| compound | symmetry | method | remark | result |
|---|---|---|---|---|
| BaPb(BO3)2 | R-3 | r2SCANh | - | ion-clamped dielectric constant 3.33; lowest zone-centre optical mode frequency 81 1/cm; highest Γ-point phonon frequency including LO–TO splitting 1371 1/cm |
| BeSiSb2 | I-42d | r2SCAN and r2SCAN+rVV10 | - | ion-clamped dielectric constant 12.1; ionic permittivity 0.31; optical index n 3.48; linear birefringence 0.015; reflectance R (hν < E_g) 0.307; electronic dipole polarizability 18.3 Å³ per formula unit |
| monoclinic CaMn(PO4)2 | C2/m | r2SCAN+U and HSE06 | - | ion-clamped dielectric constant 3.61; optical index n 1.90; linear birefringence 0.130; reflectance R (hν < E_g) 0.096; electronic dipole polarizability 15.4 Å³ per formula unit; highest longitudinal-optic (LO) polar mode frequency 1205 1/cm |
| tetragonal bismuth copper aluminum selenide BiCu2AlSe4 | I-42m | HSE06 | - | ion-clamped dielectric constant 8.55; optical index n 2.92; linear birefringence 0.270; reflectance R (hν < E_g) 0.240; electronic dipole polarizability 33.0 Å³ per formula unit |
| In2Al3As5 | I-4m2 | r2SCANh | - | ion-clamped dielectric constant 8.97; lowest zone-centre optical mode frequency 52 1/cm; highest Γ-point phonon frequency including LO–TO splitting 381 1/cm |
| rhombohedral FeSb3(PO4)6 | R3 | r2SCAN+U and HSE06 | - | ion-clamped dielectric constant 2.77; ionic permittivity 3.92; optical index n 1.66; linear birefringence 0.013; reflectance R (hν < E_g) 0.062; electronic dipole polarizability 39.4 Å³ per formula unit |
| triclinic C10H16CoO10 | P-1 | r2SCAN+U+rVV10 and HSE06 | - | ion-clamped dielectric constant 2.62; ionic permittivity 1.92; optical index n 1.62; linear birefringence 0.256; reflectance R (hν < E_g) 0.056; electronic dipole polarizability 26.1 Å³ per formula unit |
| triclinic scandium vanadium oxide Sc7V9O24 | P1 | HSE06 | - | ion-clamped dielectric constant 4.49; optical index n 2.12; linear birefringence 0.030; reflectance R (hν < E_g) 0.129; electronic dipole polarizability 56.8 Å³ per formula unit |
| monoclinic thallium carbonate (Tl2CO3) | C2/m | r2SCAN and r2SCAN+rVV10 | - | ion-clamped dielectric constant 4.50; ionic permittivity 11.5; optical index n 2.12; linear birefringence 0.240; reflectance R (hν < E_g) 0.129; electronic dipole polarizability 13.2 Å³ per formula unit |
| BaSrAuAs | F-43m | HSE06 | - | ion-clamped dielectric constant 16.2; optical index n 4.02; linear birefringence 0.000; reflectance R (hν < E_g) 0.362; electronic dipole polarizability 23.2 Å³ per formula unit |
| monoclinic potassium bismuth oxide KBiO2 | C2/c | HSE06 | - | ion-clamped dielectric constant 3.77; optical index n 1.94; linear birefringence 0.291; reflectance R (hν < E_g) 0.102; electronic dipole polarizability 8.76 Å³ per formula unit |
| monoclinic zinc vanadium oxide ZnV3O8 | Cm | r2SCAN+U and HSE06 | has imaginary modes | ion-clamped dielectric constant 6.05; optical index n 2.46; linear birefringence 0.280; reflectance R (hν < E_g) 0.178; electronic dipole polarizability 20.6 Å³ per formula unit; highest longitudinal-optic (LO) polar mode frequency 1048 1/cm |
| orthorhombic Li3AlSiO5 | Pna21 | HSE06 | - | ion-clamped dielectric constant 2.55; optical index n 1.60; linear birefringence 0.019; reflectance R (hν < E_g) 0.053; electronic dipole polarizability 8.01 Å³ per formula unit |
| CaLaMnNbO6 | Pc | r2SCAN+U and HSE06 | - | ion-clamped dielectric constant 4.47; ionic permittivity 28.2; optical index n 2.11; linear birefringence 0.027; reflectance R (hν < E_g) 0.128; electronic dipole polarizability 16.4 Å³ per formula unit |
| Al6O3(PO4)4 | C2 | r2SCAN | - | ion-clamped dielectric constant 2.35; lowest zone-centre optical mode frequency 43 1/cm; highest Γ-point phonon frequency including LO–TO splitting 1241 1/cm |
| trigonal Si7P9H3 | P3 | r2SCAN | - | ion-clamped dielectric constant 6.79; lowest zone-centre optical mode frequency 67 1/cm; highest Γ-point phonon frequency including LO–TO splitting 2202 1/cm; reciprocal effective permittivity for polarons (1/ε∞ − 1/ε0) 0.0141 |
| rhombohedral manganese iron tantalum oxide Mn2FeTaO6 | R3 | HSE06, on the structure from r2SCAN+U | - | ion-clamped dielectric constant 4.94 |
| orthorhombic calcium metatantalate (CaTa2O6) | Pnma | HSE06 | - | ion-clamped dielectric constant 4.26; optical index n 2.06; linear birefringence 0.157; reflectance R (hν < E_g) 0.121; electronic dipole polarizability 13.9 Å³ per formula unit |
| hexagonal thallium cobalt trichloride (TlCoCl3) | P63/mmc | r2SCAN+U and HSE06 | - | ion-clamped dielectric constant 3.71; optical index n 1.93; linear birefringence 0.025; reflectance R (hν < E_g) 0.100; electronic dipole polarizability 14.0 Å³ per formula unit; highest longitudinal-optic (LO) polar mode frequency 279 1/cm |
| triclinic Na6P4O10·4H2O | P-1 | HSE06 | - | ion-clamped dielectric constant 2.37; optical index n 1.54; linear birefringence 0.090; reflectance R (hν < E_g) 0.045; electronic dipole polarizability 26.8 Å³ per formula unit |
| monoclinic manganese zirconium oxide MnZrO4 | P2/c | r2SCAN+U and HSE06 | - | ion-clamped dielectric constant 6.07; ionic permittivity 15.9; optical index n 2.46; linear birefringence 0.228; reflectance R (hν < E_g) 0.178; electronic dipole polarizability 9.28 Å³ per formula unit |
| Ba2V2O7 | P-1 | r2SCAN | - | ion-clamped dielectric constant 3.67; ionic permittivity 10.7; optical index n 1.92; linear birefringence 0.138; reflectance R (hν < E_g) 0.099; electronic dipole polarizability 19.9 Å³ per formula unit |
| TlSe-type thallium monosulfide | - | r2SCAN and r2SCAN+rVV10 | - | ion-clamped dielectric constant 8.52; optical index n 2.92; linear birefringence 0.310; reflectance R (hν < E_g) 0.240; electronic dipole polarizability 8.81 Å³ per formula unit; highest longitudinal-optic (LO) polar mode frequency 274 1/cm |
| RbScS2 | R-3m | r2SCAN | - | ion-clamped dielectric constant 5.11; ionic permittivity 8.04; optical index n 2.26; linear birefringence 0.311; reflectance R (hν < E_g) 0.149; electronic dipole polarizability 13.4 Å³ per formula unit |